{"formula": "I (orthorhombic, 298 K)", "source": "experimental", "standard entropy [k_B per atom]": 7}